* vacancy-ordered double perovskite Cs2TeI6: HSE06, on r2SCAN+rVV10's cells pressure coefficient of the HSE06 band gap -192.3 meV per GPa